Experiment gives Li2O2 (P63/mmc) a formation enthalpy of -151.8 kcal/mol (298 K). According to r2SCAN, Li₂O₂ in C2/m, #12 has a heat of formation of -1.5 eV per atom.
According to PBEsol+U, In₂VO₅ in Pna2₁, #33 has a band center of the strongest IR absorption of 654 1/cm, a maximum IR mode intensity of 1871 km/mol, a ΣI_IR of 8847 km/mol and a highest longitudinal-optic (LO) polar mode frequency of 791 1/cm.
At the r2SCAN + SOC level, jadeite (NaAlSi₂O₆) shows an energy separation of the spin-split valence bands of 0.00 meV, a valence-band spin-splitting constant of 0.00 eV Å, a spin-splitting energy ΔE (CB) of 0.00 meV and a SOC-induced spin-splitting parameter α (conduction band) of 0.00 eV Å.
According to r2SCAN+rVV10, RbCe₂SbS₈ in Cm, #8 has an electron density-of-states effective mass of 29 m_e, an effective density of states in the conduction band at room temperature of 3.9e+21 per cm³, an E_CB2 − E_CB1 of 0.00 eV, an effective mass (holes) of 5.5 m_e, a density-of-states mass md* for holes of 11 m_e and a valence-band effective DOS at room temperature of 8.6e+20 per cm³.
According to r2SCAN with HSE06 band edges, Er incorporated on the Pd sublattice in MgPdPt₂O₆ in Cmmm, #65 (remark: further charges may be stable) has a N_unpaired (excluding 4f, q = +1) of 0.00 and a N_unpaired (excluding 4f, q = 0) of 1.
At the r2SCAN+rVV10 with HSE06 band edges level, GaGeTe on PtSeTe (remark: this method failed a lab check: barrier for holes) shows a valence band offset of PtSeTe with respect to GaGeTe of 0.532 eV.
At the r2SCAN with HSE06 band edges level, the interface between CdTc and a-HfO₂ (remark: a learned potential made the glass; doubtful) shows a Schottky barrier Φp of 4.104 eV.
According to r2SCAN, CsCl-type LaZn in Pm-3m has a density of states at the Fermi energy of 0.98 per eV per atom.
At the r2SCAN level, CaVSiO₄ in Pnma, #62 shows a D_calc of 3.50 g cm⁻³, a decomposition energy ΔEd (compound minus competing phases) of 30 meV/atom and a cohesive energy per atom of 6.23 eV per atom.
According to r2SCAN+rVV10, CsIn2I3 in C2/c has a per-atom electron population of the occupied Cs(5p) states of 6.0, a Cs 5p-band center vs. VBM (occupied states) of -8.26 eV, a per-atom electron population of the occupied In(5s) states of 1.9, an In 5s-band center vs. VBM (occupied states) of -3.03 eV, a per-atom electron population of the occupied In(5p) states of 1.0 and a per-atom electron population of the occupied I(5p) states of 5.4.
At the r2SCAN level, Sc₄Ti₂Si₃C₃ in C2/c, #15 shows an average volume of scandium atoms by Bader partitioning of 10.5 Å³, an average volume of titanium atoms by Bader partitioning of 9.2 Å³, an average volume of silicon atoms by Bader partitioning of 24.6 Å³ and an average volume of carbon atoms by Bader partitioning of 15.7 Å³.
At the r2SCAN level, Sc3Ni2In in P4/mmm shows a bare intraband plasma frequency ħω_p of 5.23 eV, a minimum Drude plasma frequency over polarization directions of 4.83 eV, a lowest plasmon energy of 13.07 eV, an opaque-surface solar absorptance α_sol of 46 %, a VLT (10 nm film) of 36 % and a width of the hyperbolic frequency range of 0.00 eV.
At the r2SCAN+rVV10 level, SrLa₄Sb₅ in Immm, #71 (remark: metallic, and in good metals electrons carry most of the heat) shows a bulk modulus divided by modulus of rigidity of 2.22, a longitudinal wave velocity of 3.74 km/s, a S-wave velocity VS of 1.99 km/s, a mean acoustic wave velocity of 2.22 km/s, a Debye temperature (ΘD) of 202 K and a minimum lattice thermal conductivity of 0.40 W/(m K).
According to r2SCAN+rVV10, non-crystalline Sn₀.₆₈In₀.₃₂O₁.₈₄ (remark: a learned potential made the glass; this method failed its lab check; its conductivities tend to be low) has a κAF at room temperature of 0.804 W/(m K) and a 300 K thermal diffusivity of 0.326 mm²/s.
According to r2SCAN+rVV10, YAuSe₂ in Pmn2₁, #31 has a phonon cut-off frequency ν_max of 239 1/cm, a maximum longitudinal phonon frequency at the Gamma point of 239 1/cm, an average phonon wavenumber of 120 1/cm, a Debye temperature from the mean phonon frequency of 229 K, a largest frequency gap in the phonon band structure of 8 1/cm and a phonon zero-point energy EZP of 22.2 meV/atom.
According to r2SCAN+U, TaVO₄ in P2/c, #13 (at a temperature of 300 K) has an ω at 50% κph accumulation of 69 1/cm and an ω at 90% κph accumulation of 245 1/cm.
At the r2SCAN+U level, the (101̄7) ilmenite-type ZnMnO₃ surface (O-terminated, with ZnO and Mn beneath) shows a height of occupied surface states above the valence-band maximum (VBM) of 0.44 eV, an empty surface state depth below EC of 0.41 eV and an average surface stress (fxx + fyy)/2 (positive in tension) of 1.4 N/m.
When CoAsS (cobaltite, Pca21) is measured, the band gap is 0.6 eV (298 K). According to HSE06, CoAsS in Pmn21 has a calculated electronic band gap of 0.8 eV.
According to r2SCAN, YPd₃Al₂ in P6/mmm, #191 has an yttrium electric field gradient (Vzz) of 1.44 ×10²¹ V/m², an EFG asymmetry (Y) of 0.00, a palladium electric field gradient (Vzz) of 6.04 ×10²¹ V/m², an EFG asymmetry (Pd) of 0.74, an absolute value of eQV_zz/h at the palladium nucleus of 96.4 MHz and a highest Pd NQR frequency of 26.6 MHz.
According to PBEsol, the (100) BaAuIn₂Si surface in I4mm, #107 (slab thickness = 6.9 Å) has a density of states within about 0.2 eV of the Fermi energy of 0.473 states/eV per atom.
At the r2SCAN+rVV10 level, GaTeCl in Pnnm, #58 shows a shortest Ga–Cl distance of 2.19 Å and a shortest Ga–Te distance of 2.63 Å.
Experiment gives RhSn2 (CoGe2 type) a density of 9.39 g/cm³ (low-temperature form). According to r2SCAN, RhSn2 in Fm-3m has a D_calc of 8.844 g cm⁻³, a mean nearest-neighbor separation of 2.748 Å, a cell length a of 6.346 Å and an average of the 8 shortest interatomic distances from the Rh site of 2.748 Å.
According to r2SCAN, Mg₂Pd₅Ag in I4/mmm, #139 has a density of states at the Fermi energy of 0.68 per eV per atom.
According to r2SCAN, SrIr₂Sn₂ in P4/nmm, #129 has an average volume per atom of 22 Å3/atom.